First-principles data

formula & symmetry & system & functional & remark & result & experimental value \\
\hline
IrPtInSb & #31 & - & DFT-r2SCAN & - & magnetic moment 0.00 μB/atom & - \\
PdInSn & Fmmm & - & DFT-r2SCAN & - & total DOS at the Fermi energy calculated with SOC 0.38 per eV per atom & - \\
hexagonal MoSi2 & - & interstitial H (H(i)), in the growth limit that most favours this defect & r2SCAN with HSE06 band edges & - & E_form (EF at midgap) 2.57 eV & - \\
Y2AuP2O & #12 & Cl replacing O (Cl(O)), 1 of 6 replaced & HSE12 & - & DOS within ~0.4 eV of EF 0.129 states/eV per atom & - \\
SrLaIr & P3m1 & - & r2SCAN+rVV10 & - & nearest-neighbour La–Ir distance 2.78 Å; nearest-neighbour Sr–Ir distance 3.03 Å & - \\
Li2AgIBr2 & #36 & - & r2SCAN+rVV10 shifted to the HSE06 gap & - & photon energy at which the direct absorption coefficient reaches 1 μm⁻¹ 4.31 eV; calculated energy difference ΔE (absorption onset minus band gap) 0.09 eV; photon energy at which the direct absorption coefficient reaches 10 μm⁻¹ 5.01 eV; direct-transition absorption coefficient α(589 nm) 0.00 per μm; ideal PCE at 0.5 μm absorber thickness (direct transitions only) 0.0 % & - \\
CuInSn & C2/m & - & DFT-r2SCAN & - & color coordinate L* 92; CIE 1976 a* coordinate 0.00; CIELAB b* 2; colour coordinate C* (CIELAB) 2 & - \\
Fe2O(AsO4) & #15 & - & r2SCAN+U & - & modulus of elasticity in shear 50 GPa; Young modulus 131 GPa & - \\
LaZnIn2 & #63 & - & DFT-r2SCAN & - & EFG Vzz (Zn) 1.50 ×10²¹ V/m²; (Vxx − Vyy)/Vzz at the Zn site 0.70; Zn NQCC (absolute value) 4.42 MHz; highest ν_NQR(Zn) 1.23 MHz & - \\
HfW2 deposited on In2AsP(110) & - & - & r2SCAN with HSE06 band edges & this method failed its lab check & electron barrier height 0.07 eV; hole barrier height 0.68 eV & - \\
PtSnSe & #29 & small hole polaron & DFT-r2SCAN & no self-trapped carrier was found & self-trapping energy EST 0.00 eV & - \\
CaSiN2 & #64 & - & DFT-HSE06 & - & calculated smallest direct band-gap energy Eg,dir 3.42 eV; calculated band gap with SOC 3.42 eV & CaSiN2 (orthorhombic, Pbca): optical gap = 4.16 eV (approximate value, diffuse reflection spectrum) \\
spinel Y2ZnSe4 & - & F replacing Se (F(Se)) & r2SCAN+rVV10 with HSE06 band edges & - & (+1/0) CTL above the VBM 1.04 eV; donor ionization energy (+1/0) 0.01 eV & - \\
Ba4TiSb4 & #137 & La replacing Ba (La(Ba)), in the growth limit that most favours this defect & r2SCAN+rVV10 with HSE06 band edges & - & E_form (EF at midgap) 0.58 eV & - \\
La2MnN4 & #62 & - & DFT-r2SCAN & - & Fermi-level density of states 0.28 per eV per atom & - \\
Rb3InO3 & #12 & - & DFT-r2SCAN & - & conduction-band effective mass 0.43 mₑ & - \\
BiCoO(PO4) & P21/c & - & r2SCAN+U & - & calculated smallest direct band-gap energy Eg,dir 3.71 eV & - \\
C15H11CrNO3 & P-1 & - & r2SCAN+rVV10 & - & formation energy from the elements -0.17 eV/atom & - \\
C10H12O3 & #4 & - & DFT-HSE06 & - & calculated band gap 5.12 eV & - \\
MnAu5Zn6 & #71 & - & DFT-r2SCAN & - & Mn spin moment magnitude (with SOC) 4.06 Bohr magnetons; net spin moment μS from a spin-orbit calculation 4.11 μB per formula unit & - \\
Li15MgCd4 & #123 & - & DFT-r2SCAN & - & number of electrons outside the atoms per formula unit 0.26 & - \\
K2AgPu3O12 & #12 & - & DFT-r2SCAN & - & nearest-neighbour Pu–O distance 1.77 Å; nearest-neighbour Ag–O distance 2.39 Å; nearest-neighbour K–O distance 2.62 Å & - \\
HgZnTe2 & Pna21 & - & r2SCAN+rVV10 & - & ρ 6.94 g/cm³; formation energy ΔEcp relative to the most competing phases 8 meV atom⁻¹; E_coh per atom 2.20 eV/atom & - \\
LaFePdSb2 & #129 & - & DFT-PBEsol & - & mean atomic volume 20.5 Å^3/atom & - \\
BaSrPtI & #11 & - & DFT-HSE06 & - & softest optical mode frequency at q = 0 (negative if unstable) 39.73 cm^-1 & - \\
Ba7Ca5 & #65 & - & DFT-r2SCAN & - & bulk modulus K 10 GPa & - \\
ScCu2Zn9 & P6/mmm & - & DFT-r2SCAN & - & absorption cross section per unit volume of a small sphere in water from 400 to 700 nm 10 μm²/μm³; absorption cross section per unit volume of a small sphere in water from 700 to 1350 nm 3.5 μm²/μm³ & - \\
Tl2Cu2Hf3Se8 & #12 & - & r2SCAN+rVV10 & - & magnetic moment 0.00 μB/atom & - \\
Sc2Cu2Ga & #127 & - & DFT-r2SCAN & - & Cu NQCC (absolute value) 17.9 MHz; highest ν_NQR(Cu) 9.88 MHz; EFG Vzz (Ga) 6.18 ×10²¹ V/m²; (Vxx − Vyy)/Vzz at the Ga site 0.00; Ga NQCC (absolute value) 25.5 MHz; highest ν_NQR(Ga) 12.8 MHz & - \\
Sr2ZnPN & P21/m & - & DFT-r2SCAN & - & b-axis hole effective mass 0.15 mₑ; effective mass of holes at 3° to the c-axis 1.1 mₑ; hole effective mass at 3° from the normal to the bc plane 4.7 mₑ & - \\
PbZr3O8 & #121 & conduction-band electrons & HSE06+SOC & - & maximum power factor divided by relaxation time at 300 K 3.6 ×10¹⁰ W/(m K² s); maximum power factor divided by relaxation time at 600 K 9.7 ×10¹⁰ W/(m K² s); maximum power factor divided by relaxation time at 900 K 18 ×10¹⁰ W/(m K² s) & - \\
ZB GaAs & - & N replacing As complexed with Se replacing As (N(As)–Se(As)) & DFT-HSE06 & the host may rearrange around N_As–Se_As(-1) & (+1/−1) CTL above the VBM 1.34 eV; (+1/−1) CTL below the CBM 0.01 eV & - \\